First-principles data

Ag2GeS2Te in Cmc21 | HSE | longest S bond length in the first coordination shell 2.578 Å